* SrAgBi (P63mc): DFT (r2SCAN) formation energy -0.72 eV per atom